DFT results

With DFT-PBEsol, we obtain for GeHfO3 (P2_1/m) a unit cell volume of 133.7 Å³, a number of formula units Z of 2 and a volume per atom of 13.37 Å³.
Calculations on ordered AlAs0.5Sb0.5 (P3m1) with LDA+SOC yield a volume of the conventional unit cell (4 atoms) of 101.1 Å³ and a volume per atom of 25.27 Å³.
Calculations on As2O2Se (I4/mmm) with DFT-r2SCAN yield a unit-cell volume of 142.7 Å³ and a number of atoms in the cell of 10.
Calculations on Rb2CsTeH (P4/mmm) with DFT-HSE06 yield a unit cell volume of 189.7 Å³ and a number of formula units Z of 1.
Calculations on AgCdVO4 (Cc) with DFT-r2SCAN yield a volume of the unit cell of 393.1 Å³, a number of atoms in the cell of 28 and a volume per atom of 14.04 Å³.
Calculations on Sc2InF7 (Cmmm) with DFT-r2SCAN yield a cell volume V of 285.9 Å³ and a number of formula units Z of 2.
With DFT-r2SCAN, we obtain for Yb2AsI (R-3m) a unit cell volume (hexagonal axes, Z = 3) of 348.4 Å³.
With MS-B86bl, we obtain for Ba3ZnP2O (P4/mmm) a unit cell volume (7 atoms) of 224.5 Å³.
Calculations on BrF5 (Cmc21) with HSE06+D3 yield a conventional cell volume (24 atoms) of 384.0 Å³.
Calculations on MgAl2SiN4 (I-42m) with r²SCAN+rVV10 yield a volume of the unit cell of 167.2 Å³ and a number of formula units Z of 2.
With DFT-r2SCAN, we obtain for AuGaSi (F-43m) a unit cell volume (12 atoms) of 218.3 Å³.
Calculations on Nb2Rh2InBi (I-42d) with DFT-r2SCAN yield a unit cell volume of 482.2 Å³ and a number of atoms in the cell of 24.